When HfCuGaGe [P4/nmm] is calculated with DFT-r2SCAN, the energy above hull is 57 meV/atom, the cohesive energy is 4.62 eV/atom, the states at Fermi level is 0.42 per eV per atom, the unenhanced Sommerfeld coefficient is 4.00 mJ/(mol K²), the density is 9.89 g/cm³ and the formation energy with spin-orbit coupling is -0.375 eV/atom. We ran DFT-r2SCAN on Y2NiAg3 [Pmm2] and found that its energy above hull is 112 meV/atom, its cohesive energy is 3.80 eV/atom, its states at Fermi level is 0.71 per eV per atom, its unenhanced Sommerfeld coefficient is 10.02 mJ/(mol K²) and its density is 7.41 g/cm³. We ran PBEsol+DMFT on SrCuFeB2 [I-4m2] and found that its electronic heat capacity coefficient γ is 11.140 mJ/(mol K²). We ran DFT-r2SCAN on MnPt4Cu [P21/m] and found that its energy above hull is 43 meV/atom, its cohesive energy is 5.34 eV/atom, its states at Fermi level is 0.62 per eV per atom, its unenhanced Sommerfeld coefficient is 8.82 mJ/(mol K²), its density is 17.1 g/cm³ and its formation energy with spin-orbit coupling is -0.345 eV/atom. We ran DFT-PBEsol on SrCaAuP [F-43m] and found that its lowest optical phonon at the zone centre (negative if imaginary) is 79.34 cm⁻¹, its mean linear thermal expansion coefficient at 300 K is 17.18 10⁻⁶/K, its mean Grüneisen parameter at 300 K is 1.693, its heat capacity at constant pressure at 300 K is 98.96 J/(mol K), its entropy at 298.15 K is 168.84 J/(mol K) and its birefringence (extraordinary less ordinary index) is 0.000. When CuAlSn2O6 [C2/m] is calculated with PET-MAD, harmonic, on a structure that the potential relaxed and DFT didn't, the ratio of the lowest phonon gap's upper edge to its lower (1 if there is no gap) by a learned potential is 1, the zero-point energy by a learned potential is 72.5 meV per atom and the vibrational entropy at 298 K by a learned potential is 177 J/(mol K). We ran DFT-r2SCAN on AgNiSe2 [R-3m] and found that its energy above hull is 61 meV/atom, its cohesive energy is 3.36 eV/atom, its states at Fermi level is 0.42 per eV per atom, its unenhanced Sommerfeld coefficient is 4.00 mJ/(mol K²) and its density is 6.48 g/cm³. When LiPd [P-6m2] is calculated with DFT-r2SCAN, the vibrational entropy (50 K) is 5.2 J/(mol K), the vibrational entropy (100 K) is 17.2 J/(mol K), the vibrational entropy (200 K) is 39.4 J/(mol K), the vibrational entropy (298 K) is 56.0 J/(mol K), the vibrational entropy (600 K) is 88.6 J/(mol K) and the vibrational entropy (1000 K) is 113.6 J/(mol K). We ran r2SCAN, harmonic, at constant volume on CoNi4Be8 [C2/m] and found that its harmonic heat capacity at 298 K by r2SCAN is 239 J/(mol K). We ran DFT-r2SCAN on PrCo8P5 [Pmmn] and found that its energy above hull is 15 meV/atom, its states at Fermi level is 0.42 per eV per atom, its unenhanced Sommerfeld coefficient is 14.0 mJ/(mol K²), its density is 7.48 g/cm³ and its net moment without 4f moments is 0.00 μB per formula unit. When stannite Cu2HgSnSe4 [I-42m] is calculated with DFT-r2SCAN, the isochoric heat capacity (50 K) is 86.4 J/(mol K), the isochoric heat capacity (100 K) is 148.0 J/(mol K), the isochoric heat capacity (200 K) is 183.2 J/(mol K), the isochoric heat capacity (298 K) is 192.0 J/(mol K), the isochoric heat capacity (600 K) is 197.6 J/(mol K) and the isochoric heat capacity (1000 K) is 199.2 J/(mol K). When Ti4Mn5NiSi2 [Amm2] (double counting: fixed, bands: r2scan, kelvin: 600) is calculated with r2SCAN+DMFT at 600 K with a fixed double counting, the magnetic ions' share of the states at the poorer edge of the gap by DMFT, taken as 0 if there is no gap or a wide band sets it is 0.00 % and the electronic heat capacity coefficient by DMFT is 46 mJ/(mol K²). We ran DFT-r2SCAN on ZrNi2Si2 [I4/mmm] and found that its energy above hull is 0.0 meV/atom, its cohesive energy is 5.71 eV/atom, its states at Fermi level is 0.51 per eV per atom, its unenhanced Sommerfeld coefficient is 6.00 mJ/(mol K²) and its density is 6.48 g/cm³. When Ni2CoSn [F-43m] is calculated with PBEsol+DMFT, the electronic heat capacity coefficient γ is 10.332 mJ/(mol K²). When AgPd4Se8 [F-43m] is calculated with DFT-r2SCAN, the energy above hull is 36 meV/atom, the cohesive energy is 3.31 eV/atom, the states at Fermi level is 0.45 per eV per atom, the unenhanced Sommerfeld coefficient is 13.8 mJ/(mol K²) and the density is 6.47 g/cm³. We ran DFT-r2SCAN on CeAg2UO2Se2 [P4mm] and found that its energy above hull is 114 meV/atom, its cohesive energy is 5.24 eV/atom, its states at Fermi level is 0.24 per eV per atom, its unenhanced Sommerfeld coefficient is 4.48 mJ/(mol K²), its density is 8.43 g/cm³ and its formation energy with spin-orbit coupling is -1.980 eV/atom. We ran r2SCAN+rVV10 on ZnSb2F12 (zinc hexafluoroantimonate) [P-1] and found that its vibrational entropy (50 K) is 36 J/(mol K), its vibrational entropy (100 K) is 111 J/(mol K), its vibrational entropy (200 K) is 252 J/(mol K), its vibrational entropy (298 K) is 363 J/(mol K), its vibrational entropy (600 K) is 594 J/(mol K) and its vibrational entropy (1000 K) is 777 J/(mol K). When RhIn [R-3m] is calculated with PBEsol+DMFT, the electronic heat capacity coefficient γ is 4.384 mJ/(mol K²). When LiN [Pnma] is calculated with r2SCAN, quasi-harmonic to first order, at constant pressure, with the electrons' part, if any, the heat capacity at constant pressure at 300 K by r2SCAN is 37.2 J/(mol K). We ran PBEsol+DMFT on Sc2CoGa2 [Amm2] and found that its electronic heat capacity coefficient γ is 10.690 mJ/(mol K²). When Sc3RhCu2 [P-3m1] is calculated with DFT-r2SCAN, the energy above hull is 6 meV/atom, the cohesive energy is 4.75 eV/atom, the states at Fermi level is 0.62 per eV per atom, the unenhanced Sommerfeld coefficient is 8.82 mJ/(mol K²) and the density is 6.00 g/cm³. When zinc-blende BeSe [F-43m] is calculated with PET-OMAD-S (machine-learned potential), the mean linear thermal expansion coefficient at 300 K is 7.150 10⁻⁶/K, the mean Grüneisen parameter at 300 K is 0.839, the heat capacity at constant pressure at 300 K is 39.68 J/(mol K) and the entropy at 298.15 K is 43.68 J/(mol K). When MnAu14Sb [Amm2] is calculated with DFT-r2SCAN, the energy above hull is 58 meV/atom, the cohesive energy is 3.37 eV/atom, the states at Fermi level is 0.29 per eV per atom, the unenhanced Sommerfeld coefficient is 11.0 mJ/(mol K²), the density is 17.06 g/cm³ and the formation energy with spin-orbit coupling is -0.008 eV/atom. When Ba2SrAu2Al2O5 [I212121] (element: Au) is calculated with r2SCAN, harmonic, the ratio of the lowest phonon gap's upper edge to its lower (1 if there is no gap) by r2SCAN is 1.02, the zero-point energy by r2SCAN is 53.3 meV per atom, the vibrational entropy at 298 K by r2SCAN is 360 J/(mol K), the mean frequency of Au's vibrations by r2SCAN is 53 cm⁻¹, the mean force constant of Au by r2SCAN is 39 N/m and the root-mean-square displacement of Au along one axis at 0 K by r2SCAN is 0.0442 Å.